Task: estimate the derived from the RPA on formation and cohesion (on r²SCAN's orbitals) result for trigonal SrCa₂O₃ in P3̄m1.
Answer: ΔEf per O atom (RPA) -6.29 eV